formula	space group	functional	avg. NN distance at the Sc site (8 neighbors) [Å]
ScBiO4	C2/c	r2SCAN	2.281